DFT results

Task: estimate the DFT-HSE06 result for the Y 3d5/2 core level of Ba2YNbO6 (Fm-3m).
Answer: E_B measured from E_VBM 152.71 eV

Q: What does DFT-HSE06 give for the Te 3d5/2 XPS peak of Ga2TeS4 (I4/m, #87)?
A: The E_B measured from E_VBM is 569.88 eV.

Q: What does DFT-HSE06 give for the Mg 2p3/2 XPS peak of alpha-Mg2SiO4?
A: The E_B measured from E_VBM is 46.99 eV.

Task: estimate the DFT-r2SCAN result for the P 2p XPS peak of CuAl3P2Se2 (P-4m2, #115) (reference: CoP, in space group 62).
Answer: E_B measured from E_VBM 128.37 eV, BE shift -1.13 eV, initial-state contribution to the core-level shift -1.94 eV and final-state screening contribution to the chemical shift 0.81 eV

Q: What does DFT-r2SCAN give for the Zn 2p core level of clinopyroxene ZnSiO3 (C2/c) (reference: zinc, in space group 194)?
A: The E_B measured from E_VBM is 1019.77 eV, the BE shift is -2.03 eV, the initial-state contribution to the core-level shift is -4.62 eV and the final-state screening contribution to the chemical shift is 2.59 eV.

Q: What does DFT-HSE06 give for the O 1s XPS peak of Sr2Ta2O7 (Cmcm, #63)?
A: The E_B measured from E_VBM is 526.62 eV.

Q: What does DFT-r2SCAN give for the Sc 2p XPS peak of Sc2SeS2 (Immm, #71) (reference: scandium, in space group 194)?
A: The E_B measured from E_VBM is 399.51 eV, the BE shift is 1.21 eV, the initial-state contribution to the core-level shift is -0.04 eV and the final-state screening contribution to the chemical shift is 1.25 eV.

Task: estimate the DFT-HSE06 result for the O 1s core level of Sn4(C2O4)(PO4)2 (P21/c).
Answer: E_B measured from E_VBM 529.39 eV

Task: estimate the DFT-HSE06 result for the P 2p3/2 XPS peak of Ag3PSe4 (Pmn2_1, #31).
Answer: E_B measured from E_VBM 130.84 eV

Task: estimate the DFT-r2SCAN result for the S 2p core level of KInP2S7 (C2) (reference: 2H-TaS2, in space group 194).
Answer: E_B measured from E_VBM 161.11 eV, BE shift 0.30 eV, initial-state contribution to the core-level shift -0.59 eV and final-state screening contribution to the chemical shift 0.88 eV

Task: estimate the DFT-r2SCAN result for the In 3d XPS peak of orthorhombic Ba2In2O5 (reference: indium, in space group 139).
Answer: E_B measured from E_VBM 443.16 eV, BE shift -0.74 eV, initial-state contribution to the core-level shift -2.32 eV and final-state screening contribution to the chemical shift 1.58 eV

Q: What does DFT-r2SCAN give for the Si 2p XPS peak of Na2Si3O7·H2O (P2_1/c, #14) (reference: silicon, in space group 227)?
A: The E_B measured from E_VBM is 100.15 eV, the BE shift is 1.36 eV, the initial-state contribution to the core-level shift is -1.36 eV and the final-state screening contribution to the chemical shift is 2.72 eV.

Q: What does DFT-HSE06 give for the Ge 3d5/2 core level of Ge3Sb2O9 (P63/m)?
A: The E_B measured from E_VBM is 29.61 eV.

Q: What does DFT-HSE06 give for the Ga 2p3/2 XPS peak of ordered Ga0.25Al0.75As (P-43m, #215)?
A: The E_B measured from E_VBM is 1113.48 eV.

Q: What does DFT-r2SCAN give for the Ga 2p XPS peak of ordered Ga0.875Al0.125Sb (F-43m, #216) (reference: gallium, in space group 64)?
A: The E_B measured from E_VBM is 1116.80 eV, the BE shift is 0.40 eV, the initial-state contribution to the core-level shift is -0.01 eV and the final-state screening contribution to the chemical shift is 0.41 eV.

Q: What does DFT-HSE06 give for the Se 3d5/2 XPS peak of Sc2Se3 (Fddd, #70)?
A: The E_B measured from E_VBM is 52.36 eV.

Task: estimate the DFT-HSE06 result for the Sn 3d5/2 XPS peak of CaSn2O3 (Pnma, #62).
Answer: E_B measured from E_VBM 482.36 eV

Q: What does DFT-HSE06 give for the O 1s XPS peak of double perovskite Ca2TiSiO6?
A: The E_B measured from E_VBM is 527.20 eV.

Q: What does DFT-r2SCAN give for the Ge 3d XPS peak of stannite-type Cu2CdGeTe4 (reference: germanium, in space group 227)?
A: The E_B measured from E_VBM is 30.12 eV, the BE shift is 0.76 eV, the initial-state contribution to the core-level shift is 0.94 eV and the final-state screening contribution to the chemical shift is -0.18 eV.

Q: What does DFT-HSE06 give for the Zr 3d5/2 XPS peak of ordered BaZr0.25Ti0.75O3 (I4mm, #107)?
A: The E_B measured from E_VBM is 177.88 eV.

Task: estimate the DFT-HSE06 result for the Hf 4f7/2 XPS peak of ordered Hf0.5Zr0.5O2 (Cmmm, #65).
Answer: E_B measured from E_VBM 13.71 eV

Task: estimate the DFT-HSE06 result for the N 1s XPS peak of Zn2PN3 (Cmc2_1, #36).
Answer: E_B measured from E_VBM 395.30 eV

Q: What does DFT-HSE06 give for the P 2p3/2 XPS peak of CuGa3P2Se2 (P-4m2, #115)?
A: The E_B measured from E_VBM is 128.61 eV.

Task: estimate the DFT-r2SCAN result for the Cu 2p XPS peak of MgCuP (P4/nmm, #129) (reference: copper, in space group 225).
Answer: E_B measured from E_VBM 933.87 eV, BE shift 1.17 eV, initial-state contribution to the core-level shift 0.70 eV and final-state screening contribution to the chemical shift 0.47 eV